Calculated properties

Crystal, Space group, Theory, Remark, Result
Li2B4O7, I41cd, DFT-PBEsol, -, net magnetic moment 0.00 μB/formula unit
tetragonal InLiSi₂As₄, I4̄, r²SCANh, -, total magnetic moment per formula unit 0.00 μB
trigonal IrScBaO₆, P312, DFT-HSE06, other calculations of this phase find no net moment, total moment μ_tot 2.00 μB per formula unit
cubic AlGaIr, F4̄3m, DFT-r2SCAN, -, total magnetic moment 0.00 μB per formula unit
monoclinic NbCrSr₂O₆, C2/m, r²SCAN+U, -, magnetic moment 0.00 μB per formula unit
Al5GeV3SiO16, P1, DFT-HSE06, -, magnetic moment per formula unit 0.00 μB
Co3Sc2F15, P2/m, r²SCAN+U, -, magnetic moment 0.00 μB per formula unit
monoclinic Rh₄V₄As₃P, Pm, DFT-HSE06, another spin order may be lower, total moment μ_tot 7.75 μB per formula unit